{"formula": "orthorhombic GeTi3O8", "sg": "C222", "xc": "GFN1-xTB (tight binding)", "unit cell volume [Å³]": 246.0, "number of formula units Z": 2}
{"formula": "monoclinic HfZr2TiO8", "sg": "Pm", "xc": "GGA-PBEsol", "unit cell volume (12 atoms) [Å³]": 133.5, "volume per atom [Å³]": 11.12}
{"formula": "monoclinic LiCa3GdPd11O16", "sg": "Cm", "xc": "r2SCANh", "unit cell volume [Å³]": 755.2, "number of formula units Z": 2}
{"formula": "tetragonal SrPd2As2", "sg": "I4/mmm", "xc": "r2SCAN meta-GGA", "unit cell volume (10 atoms) [Å³]": 199.4}
{"formula": "SnPtTe4", "sg": "P2/m", "xc": "GGA-PBEsol", "unit cell volume (Z = 1) [Å³]": 161.7}
{"formula": "tetragonal CaRh2GeP", "sg": "I4mm", "xc": "GGA-PBEsol", "unit cell volume [Å³]": 164.3, "number of atoms in the cell": 10, "volume per atom [Å³]": 16.43}
{"formula": "tetragonal NbRu2", "sg": "I4/mmm", "xc": "r2SCAN meta-GGA", "unit cell volume [Å³]": 90.81, "number of formula units Z": 2, "volume per atom [Å³]": 15.14}
{"formula": "AlInGa2O6", "sg": "R3", "xc": "GGA-PBEsol", "unit cell volume (hexagonal axes) [Å³]": 304.7, "number of formula units Z": 3}
{"formula": "Cs2LiSbCl6", "sg": "I4/mmm", "xc": "PET-OMat-S+D3(BJ) (machine-learned potential)", "unit cell volume (Z = 2) [Å³]": 573.7, "volume per atom [Å³]": 28.68}
{"formula": "bixbyite-type Cr2O3", "xc": "HSE06 hybrid DFT", "unit cell volume (Z = 16) [Å³]": 791.2}
{"formula": "tetragonal FeBe16Sn7Ge8As32", "sg": "P-4", "xc": "r2SCAN meta-GGA", "unit cell volume (64 atoms) [Å³]": 1332, "volume per atom [Å³]": 20.82}
{"formula": "cubic Ba2HfZrO6", "sg": "Fm-3m", "xc": "HSE06 hybrid DFT", "unit cell volume (40 atoms) [Å³]": 582.2}
{"formula": "cubic YThH6", "sg": "Pm-3", "xc": "r2SCAN meta-GGA", "unit cell volume (Z = 1) [Å³]": 76.32}
{"formula": "trigonal Si8C5N4", "sg": "P31m", "xc": "GGA-PBE", "unit cell volume (Z = 1) [Å³]": 180.9, "volume per atom [Å³]": 10.64}
{"formula": "monoclinic Sn4GeSSe9", "sg": "Cm", "xc": "rev-vdW-DF2", "unit cell volume (30 atoms) [Å³]": 759.0}
{"formula": "tetragonal TbSc2Ni3Sb3", "sg": "I-4m2", "xc": "GGA-PBEsol", "unit cell volume [Å³]": 343.6, "number of atoms in the cell": 18, "volume per atom [Å³]": 19.09}
{"formula": "tetragonal Ga3B2Bi5", "sg": "I-4m2", "xc": "vdW-DF2", "unit cell volume (20 atoms) [Å³]": 624.9, "volume per atom [Å³]": 31.25}
{"formula": "Ru3Ag", "sg": "Cmmm", "xc": "GGA-PBE", "unit cell volume [Å³]": 117.2, "number of atoms in the cell": 8}
{"formula": "ZrTi2SnSe8", "sg": "P2/m", "xc": "r2SCAN+D3(BJ)", "unit cell volume (12 atoms) [Å³]": 288.2}
{"formula": "monoclinic K5AuCl4", "sg": "C2/m", "xc": "HSE06 hybrid DFT", "unit cell volume (20 atoms) [Å³]": 669.2}
{"formula": "tetragonal SrNi3S4", "sg": "I-42m", "xc": "GGA-PBEsol", "unit cell volume [Å³]": 285.1, "number of atoms in the cell": 16}
{"formula": "orthorhombic PbAl2O4", "sg": "Ama2", "xc": "r2SCAN meta-GGA", "unit cell volume [Å³]": 398.4, "number of atoms in the cell": 28}
{"formula": "monoclinic Sb2Ga2PAs3", "sg": "Cm", "xc": "GGA-PBEsol", "unit cell volume [Å³]": 377.9, "number of formula units Z": 2}
{"formula": "Pd2SeTe", "sg": "P-6m2", "xc": "PET-MAD-S 1.6 (machine-learned potential)", "unit cell volume [Å³]": 81.13, "number of formula units Z": 1}
{"formula": "monoclinic W2V2CN3", "sg": "Pm", "xc": "PET-MAD-S 1.6 (machine-learned potential)", "unit cell volume [Å³]": 76.17, "number of atoms in the cell": 8}
{"formula": "rhombohedral SiC", "sg": "R-3m", "xc": "AM05", "unit cell volume (hexagonal axes, Z = 6) [Å³]": 132.6}
{"formula": "WO3", "sg": "Pna21", "xc": "r2SCAN+D4", "unit cell volume [Å³]": 210.9, "number of atoms in the cell": 16}
{"formula": "orthorhombic Cu5AgZnO8", "sg": "Immm", "xc": "GGA-PBEsol", "unit cell volume [Å³]": 379.1, "number of atoms in the cell": 30}
{"formula": "rock-salt VN", "sg": "Fm-3m", "xc": "BLYP", "unit cell volume [Å³]": 72.53, "number of formula units Z": 4}
{"formula": "orthorhombic Sr(OH)2", "sg": "Pnma", "xc": "optB86b-vdW", "unit cell volume (Z = 4) [Å³]": 231.0, "volume per atom [Å³]": 11.55}
{"formula": "cubic Ti3Cu", "sg": "Pm-3n", "xc": "MACE-MPA-0 (machine-learned potential)", "unit cell volume [Å³]": 124.3, "number of formula units Z": 2}
{"formula": "monoclinic BaGa2Si2O8", "sg": "C2/c", "xc": "GGA-PBE", "unit cell volume (104 atoms) [Å³]": 1587, "volume per atom [Å³]": 15.26}